With r2SCAN, we obtain for ZrRu4Al3 (P4/mmm, No. 123) a formation energy relative to the convex hull of 0.0 meV per atom, a cohesion energy of 5.94 eV/atom, a density of states at the Fermi energy of 0.73 per eV per atom, an unrenormalised electronic heat capacity coefficient of 13.84 mJ/(mol K²) and a D_calc of 8.36 g/cm3. With r2SCAN, we obtain for ScCoIrAl (F-43m, No. 216) a formation energy relative to the convex hull of 51 meV per atom, a cohesion energy of 5.65 eV/atom, a density of states at the Fermi energy of 0.10 per eV per atom, an unrenormalised electronic heat capacity coefficient of 0.96 mJ/(mol K²), a D_calc of 9.39 g/cm3 and a heat of formation with spin-orbit effects included of -0.768 eV/atom.